Calculated properties

Task: estimate the DFT-HSE06 result for CoCu2In2 (space group P3m1) (at 16 GPa).
Answer: lowest zone-center optical phonon frequency (negative if imaginary) 92.64 cm⁻¹

Q: What does DFT-PBEsol give for tetragonal Ru3AgCu2 (space group P4/mmm, No. 123)?
A: The lowest zone-center optical phonon frequency (negative if imaginary) is 76.11 cm⁻¹.

Task: estimate the DFT-r2SCAN result for monoclinic CdZn3S3Te (space group Cm, No. 8) (+3% [100] uniaxial strain).
Answer: lowest zone-center optical phonon frequency (negative if imaginary) 33.48 cm⁻¹

Task: estimate the DFT-HSE06 result for orthorhombic Rb2CuBi (space group Cmcm, No. 63).
Answer: lowest zone-center optical phonon frequency (negative if imaginary) 34.54 cm⁻¹

Task: estimate the EAM (force field) result for tetragonal W2TaAl (space group P4_2/mmc, No. 131).
Answer: lowest zone-center optical phonon frequency (negative if imaginary) 100.4 cm⁻¹

Task: estimate the PET-OMat-S (machine-learned potential) result for CdO (space group P3m1).
Answer: lowest zone-center optical phonon frequency (negative if imaginary) 32.35 cm⁻¹

Task: estimate the rVV10 result for alpha-As (-2% [11-20] uniaxial strain).
Answer: lowest zone-center optical phonon frequency (negative if imaginary) 182.8 cm⁻¹

Task: estimate the DFT-PBEsol result for orthorhombic MgRuGa (space group Cmcm, No. 63).
Answer: lowest zone-center optical phonon frequency (negative if imaginary) 63.75 cm⁻¹, EPC constant λ 0.362 and electron mean free path (EMFP) at room temperature 5.717 nm